DFT results

| Compound | Space group | measured | Theory | CV,m at 50 K [J/(mol K)] | CV,m at 100 K [J/(mol K)] | CV,m at 200 K [J/(mol K)] | CV,m at 298 K [J/(mol K)] | CV,m at 600 K [J/(mol K)] | CV,m at 1000 K [J/(mol K)] |
|---|---|---|---|---|---|---|---|---|---|
| Hf4CoP | P4/mcc | - | r2SCAN | 54.0 | 104.4 | 135.0 | 142.8 | 147.6 | 148.8 |
| Cr2MoSiO6 | P1 | - | r2SCAN+U | 12 | 51 | 129 | 176 | 226 | 241 |
| antiperovskite K3OI | - | - | r2SCAN+rVV10 | 58.0 | 92.5 | 114.0 | 119.5 | 123.5 | 124.0 |
| Fe2Mo3O12 | Pbcn | - | r2SCAN+U | 65 | 151 | 260 | 314 | 384 | 408 |
| Fe15Ir | Pm-3m | - | r2SCAN | 54 | 197 | 326 | 363 | 390 | 395 |
| Ca3Pd4Ge4 | Immm | - | r2SCAN | 100 | 195 | 250 | 263 | 272 | 273 |
| NH4Ni(HCO2)Cl2 | C2/c | - | r2SCAN+U+rVV10 | 35 | 88 | 140 | 163 | 206 | 241 |
| Ga3AlO6 | R-3 | - | r2SCAN | 13 | 52 | 131 | 178 | 227 | 241 |
| CsK2Ag3Bi2 | R-3m | - | r2SCAN+rVV10 | 130.4 | 175.2 | 192.8 | 196.8 | 198.4 | 199.2 |
| K3GaS3 | P21/c | - | r2SCAN+rVV10 | 61.6 | 114.8 | 152.6 | 163.8 | 171.5 | 173.6 |
| Co(NH3)2Cl2 | C2/m | - | r2SCAN+U+rVV10 | 38 | 86 | 129 | 150 | 186 | 214 |
| geikielite (MgTiO3) | - | heat capacity = 91.88 J/(mol K) (298 K) | r2SCAN | 5.0 | 25.5 | 67.5 | 90.5 | 114.0 | 120.5 |
| Ba3TaAs3O | Pnma | - | r2SCAN+rVV10 | 86.4 | 140.0 | 175.2 | 186.4 | 196.0 | 198.4 |
| K4EuP2S8 | Ibam | - | r2SCAN+rVV10 | 126 | 224 | 302 | 334 | 363 | 369 |
| Ba2CaGa2P4 | C2/m | - | r2SCAN+rVV10 | 65.7 | 135.0 | 191.7 | 207.9 | 220.5 | 223.2 |
| wesselsite (SrCuSi4O10) | - | - | r2SCAN | 46 | 107 | 200 | 259 | 344 | 376 |
| HoWO4Cl | C2/m | - | r2SCAN | 37.1 | 78.4 | 119.0 | 137.2 | 161.0 | 169.4 |
| olivine-type NaTbGeO4 | - | - | r2SCAN | 23.8 | 63.0 | 111.3 | 135.8 | 161.7 | 170.1 |
| monoclinic SiAs | C2/m | - | r2SCAN+rVV10 | 10.2 | 22.4 | 37.0 | 43.0 | 48.0 | 49.2 |
| Hg2GeO4 | Fddd | - | r2SCAN+rVV10 | 45.5 | 79.8 | 118.3 | 138.6 | 163.1 | 170.1 |
| ZnSiAs2 | R3m | - | r2SCAN | 26.0 | 54.4 | 81.6 | 90.4 | 97.2 | 98.8 |
| BaCa2Zr2O7 | Imm2 | - | r2SCAN | 47 | 112 | 202 | 244 | 283 | 293 |
| SrSbO2F | P2_1/m | - | r2SCAN | 26.5 | 58.0 | 91.0 | 105.5 | 119.0 | 122.5 |
| Ho2Zn(SO4)2(TeO3)2 | P-1 | - | r2SCAN | 78 | 181 | 300 | 372 | 466 | 500 |